According to B3LYP, CaV₂O₆ (space group C2/m) (remark: it relaxed far from the starting structure; of the electrons alone, at long wavelengths) has an index of refraction of 1.82 and a refractive index anisotropy (Δn) of 0.209.